crystal, symmetry, theory, remark, result, observed
GaZnGeAs3, "P2221, orthorhombic", r²SCAN, -, density ρ 5.29 g cm⁻³; energy relative to competing phases 3 meV/atom; energy of cohesion 3.09 eV/atom, -
ScSb3Te6, "P21/c, monoclinic", r2SCAN+rVV10, -, density ρ 6.02 g cm⁻³; energy relative to competing phases -1 meV/atom; energy of cohesion 3.22 eV/atom, -
langasite-type Zn3La3Ge2SbO14, -, r²SCAN, -, density ρ 5.83 g cm⁻³, -
PdZrSi, "P-62m, hexagonal", r²SCAN, -, density ρ 7.577 g cm⁻³; mean nearest-neighbor separation 2.601 Å; lattice parameter along the a axis 6.642 Å; cell length c 3.884 Å; min. NN distance for Pd 2.519 Å, -
MgCuSbSe3, "P21/m, monoclinic", r²SCAN, -, density ρ 5.31 g cm⁻³, -
V2TaC2, "C2/m, monoclinic", r²SCAN, -, density ρ 9.15 g cm⁻³; energy relative to competing phases 85 meV/atom; energy of cohesion 7.08 eV/atom; density of states at the Fermi level 0.53 per eV per atom, -
melt-quenched amorphous (Al2O3)0.87(La2O3)0.13, -, r2SCAN+rVV10, a learned potential made the glass, density ρ 3.70 g cm⁻³, -
a-Cu64La23Al13, -, r²SCAN, a learned potential made the glass, density ρ 6.97 g cm⁻³, -
Sn7Zr24TeO64, "P-43m, cubic", r²SCAN, -, density ρ 6.41 g cm⁻³; energy relative to competing phases 62 meV/atom; energy of cohesion 6.74 eV/atom, -
carbon monoxide (CO), "P213, cubic", r2SCAN+rVV10, -, density ρ 1.16 g cm⁻³; energy of cohesion 5.63 eV/atom, "density 1.05 g/cm³ (solid, corrected to 0 K)"
NbTi7RhLa7Sb8O48, "P3, trigonal", r²SCAN, -, density ρ 5.57 g cm⁻³; energy relative to competing phases 49 meV/atom; energy of cohesion 5.86 eV/atom, -
melt-quenched amorphous Al0.56Si0.26Hf0.18O0.688N0.688, -, r2SCAN+rVV10, a learned potential made the glass, density ρ 4.57 g cm⁻³, -
PdY2Sb2, "P-4m2, tetragonal", r²SCAN, -, density ρ 6.62 g cm⁻³; energy relative to competing phases 48 meV/atom; energy of cohesion 4.74 eV/atom; density of states at the Fermi level 0.13 per eV per atom, -
BeZn4S5, "I-4, tetragonal", r2SCAN+rVV10, -, density ρ 3.93 g cm⁻³; energy relative to competing phases 8 meV/atom; energy of cohesion 3.62 eV/atom, -
Bi2Rh2O7, Fd-3m, SCAN, -, density ρ 9.03 g cm⁻³; density of states at the Fermi level 0.45 per eV per atom, -
Bi2CoZr6, "P-62m, hexagonal", r²SCAN, -, density ρ 8.57 g cm⁻³; energy relative to competing phases -42 meV/atom; energy of cohesion 5.22 eV/atom; density of states at the Fermi level 0.66 per eV per atom, -
CrCd8Hg3Te12, "P1, triclinic", r2SCANh, -, density ρ 6.15 g cm⁻³; energy relative to competing phases 37 meV/atom, -
Al20Ru11Ni11Te2, "P-4m2, tetragonal", r²SCAN, -, density ρ 7.45 g cm⁻³; energy relative to competing phases 137 meV/atom; energy of cohesion 5.07 eV/atom; density of states at the Fermi level 0.30 per eV per atom, -
NiFeSi, "Pnma, orthorhombic", GGA-PBEsol, -, density ρ 7.54 g cm⁻³; energy relative to competing phases 99 meV/atom; density of states at the Fermi level 0.94 per eV per atom, -
Zr6CN5, C2/m, r²SCAN, -, density ρ 7.12 g cm⁻³; energy relative to competing phases 1 meV/atom; energy of cohesion 7.29 eV/atom; density of states at the Fermi level 0.27 per eV per atom, -
PdZr15Si16, "C2, monoclinic", r²SCAN, -, density ρ 5.70 g cm⁻³; energy relative to competing phases 54 meV/atom; energy of cohesion 6.03 eV/atom; density of states at the Fermi level 0.33 per eV per atom, -
LiBi3O3SICl, P21/m, r2SCAN+rVV10, -, density ρ 7.27 g cm⁻³; energy of cohesion 3.64 eV/atom, -
ZnSr2SiS5, "P21, monoclinic", r²SCAN, -, density ρ 3.36 g cm⁻³; energy relative to competing phases 109 meV/atom; energy of cohesion 4.25 eV/atom, -
In2AgNaSe4, "R3m, rhombohedral", r2SCAN+rVV10, -, density ρ 5.85 g cm⁻³; energy relative to competing phases 24 meV/atom; energy of cohesion 3.28 eV/atom, -